Calculated properties

We ran r²SCAN+rVV10 on Cs2Na2ZrTe4 (C222) and found that its formation enthalpy is -1.2 eV per atom.

We ran DFT-r2SCAN on Sr4N2HBr (R-3m) and found that its formation enthalpy is -1.1 eV per atom.

When Rb3Co2Cl8 (R-3m) is calculated with r²SCAN+U+rVV10, the formation enthalpy is -1.5 eV per atom.

When CaV2O6 (C2/m) is calculated with DFT-HSE06 (remark: doubtful: it includes the strain energy of another functional's geometry), the formation enthalpy is -2.7 eV per atom. Measurements on CaV2O6 (C2/m) find a formation enthalpy of -2329.3 kJ/mol, or -2.6824 eV/atom (single crystal, 298 K).

We ran r²SCAN, corrected for spin-orbit coupling on double perovskite Ba2NiWO6 and found that its formation enthalpy is -2.6 eV per atom.

When Ta4AuC3 (P63/mmc) is calculated with optB88-vdW (remark: doubtful: it includes the strain energy of another functional's geometry), the formation enthalpy is -0.6 eV per atom.

We ran DFT-r2SCAN on V3Te (Pm-3n) and found that its formation enthalpy is -0.2 eV per atom.

We ran r²SCAN+rVV10 on Pb2GeSiTe8 (C2/m) and found that its formation enthalpy is 0.1 eV per atom.